Simulation summary

At the the Boltzmann equation for a metal (r²SCAN, scaled by Ziman's formula, with PBEsol's spin-orbit correction) level, Lu<sub>3</sub>Ge<sub>2</sub>Si<sub>2</sub> [Immm] (spin-orbit: if heavy) shows a Ziman resistivity ρ<sub>e</sub>-ph at T = 77 K (r²SCAN plus SOC correction, if any) of 5.36 micro-ohm cm.